Computed values

K3MnCl6 [P21/c] / r²SCAN+U+rVV10 / Weiss temperature θ_W: 0.85 K